Computed values

PET-MAD-S 1.6+D3(BJ) (machine-learned potential) gives PbSnO2 (P4/nmm) a unit-cell volume of 154.9 Å³ and a number of atoms in the cell of 8.

DFT (r2SCAN) predicts that Au2Al2SeS3 (Cm, #8) has a unit-cell volume (16 atoms) of 385.5 Å³.

DFT (r2SCAN) predicts that O4-LiCoO2 (P63mc, #186) has a unit-cell volume of 132.6 Å³ and a number of atoms in the cell of 16.

DFT (r2SCAN) predicts that Zr2RuPtSb2 (I-42d, #122) has a unit-cell volume of 509.8 Å³ and a number of formula units Z of 4.

optB88-vdW gives W2AlSb3 (P-4m2, #115) a unit-cell volume of 120.6 Å³, a number of formula units Z of 1 and a volume per atom of 20.09 Å³.

SOGGA gives BaAlInPo4 (I222) a unit-cell volume of 509.4 Å³ and a number of formula units Z of 2.

r2SCAN+D4 gives Ga2Se5 (C2/m, #12) a unit-cell volume (14 atoms) of 350.4 Å³ and a volume per atom of 25.03 Å³.

r2SCAN+D3(BJ) gives NaGaSSe (R3m, #160) a unit-cell volume (hexagonal axes) of 474.0 Å³ and a number of formula units Z of 6.

DFT (r2SCAN) gives PdBe2 (R-3m) a unit-cell volume (hexagonal axes) of 538.9 Å³ and a number of atoms in the cell of 54.

DFT (PBEsol) predicts that HfPdGe (P4/nmm, #129) has a unit-cell volume of 105.5 Å³ and a number of atoms in the cell of 6.

DFT (r2SCAN) predicts that Ba3WO5Br2 (Cmcm, #63) has a unit-cell volume of 974.6 Å³ and a number of formula units Z of 4.

r2SCAN+rVV10 predicts that Ba3V2O8 (R-3m, #166) has a unit-cell volume (hexagonal axes, Z = 3) of 609.6 Å³.